DFT results

Cu2AlCrO4 (R-3m) / r2SCAN+U / total spin moment: 0.00 μB per formula unit
CuSn (P213) / r2SCAN+rVV10 / total spin moment: 0.00 μB per formula unit
SrCdO2 (R-3m) / r²SCAN / total spin moment: 0.00 μB per formula unit
Mn3Al2Si (Cmmm) / rVV10 (remark: another spin order may be lower) / total spin moment: 6.15 μB per formula unit